Simulation summary

According to SevenNet-l3i5 (machine-learned potential), Ag2Nb8O21 [C2/m, #12] has a cell volume V of 738.2 Å³ and a number of formula units Z of 2.
At the r2SCAN level, CrMoTi2 [C2/m, #12] shows a conventional cell volume (Z = 8) of 497.6 Å³ and a volume per atom of 15.55 Å³.
At the r2SCAN level, Rb3AuBrF3 [P3m1] shows a conventional cell volume of 213.7 Å³ and a number of formula units Z of 1.
According to r2SCAN+rVV10, Br6Li2MgSn [R3, #146] has a unit cell volume (hexagonal axes) of 785.4 Å³ and a number of atoms in the cell of 30.
According to SevenNet-0 (machine-learned potential), Co [Fd-3m, #227] has a conventional cell volume of 273.9 Å³, a number of atoms in the cell of 24 and a volume per atom of 11.41 Å³.
According to PET-MAD-S 1.6 (machine-learned potential), Ga3AlSb4 [P-43m] has a volume of the unit cell of 232.7 Å³ and a number of atoms in the cell of 8.
At the EAM (force field) level, ZrPd4Au4 [I4/mmm] shows a cell volume V (18 atoms) of 303.7 Å³.
According to PET-OMat-S (machine-learned potential), Al3Ir2PdZr3 [P-62m, #189] has a unit cell volume of 158.9 Å³ and a number of atoms in the cell of 9.
According to r2SCANh, NaGaTeO5 [C2/c] has a unit-cell volume of 393.0 Å³, a number of atoms in the cell of 32 and a volume per atom of 12.28 Å³.
At the r2SCAN level, SiSn [Pm-3m, #221] shows a unit-cell volume of 41.78 Å³, a number of atoms in the cell of 2 and a volume per atom of 20.89 Å³.
According to revPBE, PdPb2 [I4/mcm] has a cell volume V of 300.0 Å³, a number of formula units Z of 4 and a volume per atom of 25.00 Å³.
According to HSE06, Al2MnV [P4/mmm, #123] (remark: doubtful) has a unit cell volume (Z = 1) of 57.85 Å³.
At the HSE06 level, BaBr6Cs2Mn [P-3m1, #164] shows a unit cell volume (Z = 1) of 432.5 Å³.
According to SOGGA, B2CeMn3 [P6/mmm, #191] has a cell volume of 67.88 Å³, a number of formula units Z of 1 and a volume per atom of 11.31 Å³.
According to r2SCAN+rVV10, O7RuTeTi [C2221, #20] has a cell volume (Z = 4) of 424.4 Å³.
At the PET-OMat-S (machine-learned potential) level, Ga2Sc3Zn [P4/mmm, #123] shows a volume of the unit cell (6 atoms) of 113.2 Å³ and a volume per atom of 18.86 Å³.